DFT results

When monoclinic WSi₂O₆ [C2/c] is calculated with r2SCAN+U, the volume is 12.3 Å3/atom.
When orthorhombic FrLiLa₂O₄ [Cmcm] is calculated with r²SCAN, the me* along a is 0.41 m₀, the me*[010] is 1.2 m₀ and the effective electron mass in the c direction is 1.4 m₀.
When Fd-3m La2Zr2O7(110) on F-43m CdTe(110) is calculated with r2SCAN+rVV10 with HSE06 band edges, the valence-band edge of La₂Zr₂O₇ above that of CdTe is -2.22 eV and the conduction-band edge of La₂Zr₂O₇ above that of CdTe is 2.03 eV.
We ran r²SCAN on the (100) surface of LaZnIn5 [P4/mmm] (ending in LaZnIn2 over 3 In and, on the other side, ending in 3 In over LaZnIn2) and found that its surface energy γ̄ (mean of top and bottom surfaces) is 0.62 J m⁻² and its average of the principal surface stresses (mean of both faces, tension positive) is 1.8 N/m.
When orthorhombic Ag₂GeSe₂S [Cmc2₁] is calculated with r2SCAN+rVV10 and r2SCAN, the averaged LO-phonon energy ELO is 23 meV.
We ran r²SCAN on CaIn2O4 [Pnma] and found that its vibrational Helmholtz energy A_vib at 50 K is 57 meV/atom, its vibrational Helmholtz energy A_vib at 100 K is 56 meV/atom, its vibrational Helmholtz energy A_vib at 200 K is 46 meV/atom, its vibrational Helmholtz energy A_vib at 298 K is 28 meV/atom, its vibrational Helmholtz energy A_vib at 600 K is -65 meV/atom and its vibrational Helmholtz energy A_vib at 1000 K is -245 meV/atom.
When triclinic Pb₄BiO₄(PO₄) [P1̄] is calculated with HSE06, the theoretical direct band gap is 3.51 eV, the theoretical band gap with SOC is 3.35 eV and the theoretical lowest direct energy gap with spin–orbit effects is 3.38 eV.
We ran r²SCAN on NiAs on GaAs(110) and found that its interface energy is 0.94 J m⁻².
When tetragonal BiMg₃₅O₃₆ [I4/mmm] is calculated with r²SCAN (remark: without spin-orbit coupling), the theoretical VBM–CBM gap is 0.00 eV.
We ran r²SCAN on monoclinic NaZnBe₂F₈ [C2/m] and found that its volume is 11.6 Å3/atom.
We ran r²SCAN on CsAcNb2O7 [P4/mmm] and found that its E(VB) − E(VB−1) is 0.00 eV.
When Na4RaBr6 [Cmcm] is calculated with r2SCAN+rVV10, the ΔE_hull is 26 meV/atom, the energy of cohesion is 3.34 eV/atom, the ρ is 4.16 g cm⁻³ and the spin-orbit-corrected formation energy per atom is -1.965 eV/atom.